Crystal, Symmetry, System, Theory, Result
orthorhombic scandium tantalate, "Pnc2, no. 30", -, HSE06, calculated minimum vertical band gap 5.293 eV
rhombohedral KFrBr2, "R-3m, no. 166", lattice fixed to that of FrKI2, vdW-DF2, calculated minimum vertical band gap 3.148 eV
cubic BiPtSb(001) surface, "P213, no. 198", t_film = 6.6 Å, HSE06, calculated minimum vertical band gap 0.436 eV
orthorhombic tungsten trisulfide, "Pbcn, no. 60", external pressure of 1.5 GPa, HSE06+D3(BJ), calculated minimum vertical band gap 1.303 eV
trigonal AlBNP, "P3m1, no. 156", (0001) in-plane biaxial strain of -1.5%, vdW-DF3-opt2, calculated minimum vertical band gap 1.355 eV
monoclinic AuNa4IBrCl, "P2/m, no. 10", -0.8% uniaxial deformation along [001], HSE06, calculated minimum vertical band gap 2.889 eV
cubic gallium niobate, "F-43m, no. 216", -, HSE06, calculated minimum vertical band gap 6.591 eV; Hill-averaged shear modulus G_H 18.85 GPa; modulus of elasticity (Hill average) 53.07 GPa; C11 111.6 GPa; C12 88.31 GPa; C44 26.00 GPa
orthorhombic AlB2N3, "Cmc21, no. 36", (001) in-plane biaxial strain of +3%, HSE06, calculated minimum vertical band gap 5.539 eV